Simulation summary

Q: What does r2SCAN+rVV10 give for BaPdTe (P-6m2)?
A: The hole mass (in the ab plane) is 0.15 m_e and the hole mass (along c) is 0.97 m_e.

Q: What does DFT-r2SCAN give for Ca$_2$SrS$_3$ (No. 71)?
A: The hole mass (along b) is 0.79 m_e, the hole mass (along a) is 0.97 m_e and the hole mass (along c) is 0.98 m_e.

Task: estimate the DFT-r2SCAN result for Cm2SeF4 (R-3m).
Answer: hole mass (in the ab plane) 0.90 m_e

Q: What does r2SCAN+rVV10 give for SnNTe (P21/c)?
A: The hole mass (along b) is 0.059 m_e, the hole mass (along c) is 0.062 m_e and the hole mass (normal to the bc plane) is 8.1 m_e.

Task: estimate the DFT-r2SCAN result for PuO(OH) (P21/m).
Answer: hole mass (along b) 10 m_e and hole mass (at 14° from the normal to the bc plane) 48 m_e

Q: What does r2SCAN+rVV10 give for Pa2SeBr8 (C2/m)?
A: The hole mass (along b) is 0.49 m_e and the hole mass (along a) is 1.8 m_e.

Q: What does DFT-r2SCAN give for GaPt$_2$Hf$_2$Sb (No. 122)?
A: The hole mass (in the ab plane) is 0.73 m_e and the hole mass (along c) is 0.77 m_e.

Task: estimate the r2SCAN+rVV10 result for Ga2TeSe2 (I41md).
Answer: hole mass (in the ab plane) 1.3 m_e and hole mass (along c) 1.4 m_e